DFT results

At the r²SCAN level, Zr6TaRh5 in Immm shows a permittivity at 633 nm (ε1) of -6.9 and a permittivity at 633 nm (ε2) of 23.
According to r²SCAN, La5MgGa4 in P4/mmm has a permittivity at 633 nm (ε1) of -3.9 and a permittivity at 633 nm (ε2) of 23.